Calculated properties

formula & space group & theory & largest atomic moment [μB] & magnetisation [T] & size of the spin polarisation at Fermi level [%] & lead of parallel spins over the best other order [meV per magnetic atom] \\
\hline
Na$_{2}$Ti$_{2}$Sb$_{2}$O & I4/mmm & r2SCAN+rVV10 & 0.56 & 0.00 & 0.0 & -28.2 \\